Simulation summary

At the r2SCAN level, half-Heusler ZrNiBi shows an E_above_hull of 88 meV/atom, an E_coh per atom of 4.58 eV per atom, a DOS at the Fermi level of 0.65 per eV per atom, an unrenormalized Sommerfeld coefficient γ0 of 4.59 mJ/(mol K²), a calculated density of 9.81 g/cc and a formation energy with SOC of -0.328 eV per atom.
According to r2SCAN, Mn6GaSnC2 (P4/mmm) has an E_above_hull of 0.0 meV/atom, an E_coh per atom of 4.20 eV per atom, a DOS at the Fermi level of 0.43 per eV per atom, an unrenormalized Sommerfeld coefficient γ0 of 10.1 mJ/(mol K²), a calculated density of 6.74 g/cc and a formation energy with SOC of -0.132 eV per atom.
At the r2SCAN level, orthorhombic V₁₂RhSi₃ (No. 47) shows an E_above_hull of 2 meV/atom, an E_coh per atom of 5.19 eV per atom, a DOS at the Fermi level of 0.91 per eV per atom, an unrenormalized Sommerfeld coefficient γ0 of 34.6 mJ/(mol K²) and a calculated density of 6.42 g/cc.
At the r2SCAN level, monoclinic FeIrAs₆ (No. 12) shows an E_above_hull of 14 meV/atom, an E_coh per atom of 3.91 eV per atom, a DOS at the Fermi level of 0.03 per eV per atom, an unrenormalized Sommerfeld coefficient γ0 of 0.56 mJ/(mol K²), a calculated density of 7.77 g/cc and a formation energy with SOC of -0.281 eV per atom.
At the r2SCAN level, orthorhombic Nb₆Mo₅Si (No. 71) shows an E_above_hull of 87 meV/atom, an E_coh per atom of 6.13 eV per atom, a DOS at the Fermi level of 0.56 per eV per atom, an unrenormalized Sommerfeld coefficient γ0 of 15.7 mJ/(mol K²) and a calculated density of 8.92 g/cc.
At the r2SCAN level, tetragonal VWCr (No. 107) shows an E_above_hull of 73 meV/atom, an E_coh per atom of 5.36 eV per atom, a DOS at the Fermi level of 0.41 per eV per atom, an unrenormalized Sommerfeld coefficient γ0 of 2.88 mJ/(mol K²), a calculated density of 11.81 g/cc and a formation energy with SOC of 0.025 eV per atom.
According to r2SCAN, hexagonal Lu₂NS (No. 194) has an E_above_hull of 16 meV/atom, an E_coh per atom of 6.15 eV per atom, a DOS at the Fermi level of 0.33 per eV per atom, an unrenormalized Sommerfeld coefficient γ0 of 3.12 mJ/(mol K²) and a calculated density of 10.12 g/cc.
According to r2SCAN, tetragonal KPtSn₃ (No. 107) has an E_above_hull of 17 meV/atom, an E_coh per atom of 3.66 eV per atom, a DOS at the Fermi level of 0.42 per eV per atom, an unrenormalized Sommerfeld coefficient γ0 of 5.00 mJ/(mol K²), a calculated density of 7.30 g/cc and a formation energy with SOC of -0.382 eV per atom.
According to r2SCAN, Zr2GeSiS2 (P-4m2) has an E_above_hull of 3 meV/atom, an E_coh per atom of 5.64 eV per atom, a DOS at the Fermi level of 0.12 per eV per atom, an unrenormalized Sommerfeld coefficient γ0 of 1.68 mJ/(mol K²) and a calculated density of 5.51 g/cc.
According to r2SCAN, orthorhombic Sc₆AgGa₅ (No. 65) has an E_above_hull of 34 meV/atom, an E_coh per atom of 4.03 eV per atom, a DOS at the Fermi level of 0.52 per eV per atom, an unrenormalized Sommerfeld coefficient γ0 of 14.6 mJ/(mol K²) and a calculated density of 5.31 g/cc.
At the r2SCAN level, monoclinic CrIrSe₄ (No. 14) shows an E_above_hull of 124 meV/atom, an E_coh per atom of 3.89 eV per atom, a DOS at the Fermi level of 0.39 per eV per atom, an unrenormalized Sommerfeld coefficient γ0 of 5.52 mJ/(mol K²), a calculated density of 8.41 g/cc and a formation energy with SOC of -0.435 eV per atom.
According to r2SCAN, orthorhombic Sc₆Ni₂Pd (No. 71) has an E_above_hull of 21 meV/atom, an E_coh per atom of 4.60 eV per atom, a DOS at the Fermi level of 0.88 per eV per atom, an unrenormalized Sommerfeld coefficient γ0 of 18.72 mJ/(mol K²) and a calculated density of 4.73 g/cc.